First-principles data

Calculations on Ce2Rh2Ga in #15 with DFT (r2SCAN) yield an incompressibility of 86 GPa. With r2SCAN+rVV10, we obtain for Pb4Bi2S7 in #63 an incompressibility of 55 GPa.